Computed values

* intermetallic Mg5Au2Ga (Pbam, #55): DFT (r2SCAN) EFG tensor eigenvalue Vzz for Ga 7.55 ×10²¹ V/m², Ga-site field-gradient asymmetry parameter 0.29, abs(CQ) for Ga 31.2 MHz, max. NQR freq. (Ga) 15.8 MHz
* intermetallic YSnBi2 (P4/mmm, #123): r2SCAN+rVV10 EFG tensor eigenvalue Vzz for Y -2.81 ×10²¹ V/m², Y-site field-gradient asymmetry parameter 0.00, EFG tensor eigenvalue Vzz for Sn -40.0 ×10²¹ V/m², Sn-site field-gradient asymmetry parameter 0.00, EFG tensor eigenvalue Vzz for Bi 40.3 ×10²¹ V/m², Bi-site field-gradient asymmetry parameter 0.00
* V2MoF8 (C2/m): r2SCAN+U EFG tensor eigenvalue Vzz for V 1.58 ×10²¹ V/m², V-site field-gradient asymmetry parameter 0.10, abs(CQ) for V 1.99 MHz, max. NQR freq. (V) 0.426 MHz, EFG tensor eigenvalue Vzz for Mo 3.60 ×10²¹ V/m², Mo-site field-gradient asymmetry parameter 0.35
* francium sodium gallium fluoride Fr2NaGa3F12 (R-3m, #166): DFT (r2SCAN) EFG tensor eigenvalue Vzz for Fr -1.05 ×10²¹ V/m², Fr-site field-gradient asymmetry parameter 0.00, EFG tensor eigenvalue Vzz for Na 0.144 ×10²¹ V/m², Na-site field-gradient asymmetry parameter 0.00, abs(CQ) for Na 0.362 MHz, max. NQR freq. (Na) 0.181 MHz
* LiFeAs2O7 (C2, #5): r2SCAN+U EFG tensor eigenvalue Vzz for As 12.2 ×10²¹ V/m², As-site field-gradient asymmetry parameter 0.20, abs(CQ) for As 91.4 MHz, max. NQR freq. (As) 46.0 MHz
* intermetallic Sc4RhInGa2 (R-3m, #166): DFT (r2SCAN) EFG tensor eigenvalue Vzz for Rh 6.29 ×10²¹ V/m², Rh-site field-gradient asymmetry parameter 0.00, EFG tensor eigenvalue Vzz for In -3.62 ×10²¹ V/m², In-site field-gradient asymmetry parameter 0.00, abs(CQ) for In 67.6 MHz, max. NQR freq. (In) 11.3 MHz
* intermetallic La2CoGaSn (P4/mmm, #123): DFT (r2SCAN) EFG tensor eigenvalue Vzz for Sn -10.0 ×10²¹ V/m², Sn-site field-gradient asymmetry parameter 0.00
* intermetallic ZrTi2Ru (Immm, #71): DFT (r2SCAN) EFG tensor eigenvalue Vzz for Zr -7.18 ×10²¹ V/m², Zr-site field-gradient asymmetry parameter 0.49, abs(CQ) for Zr 30.5 MHz, max. NQR freq. (Zr) 8.78 MHz, EFG tensor eigenvalue Vzz for Ti 2.36 ×10²¹ V/m², Ti-site field-gradient asymmetry parameter 0.29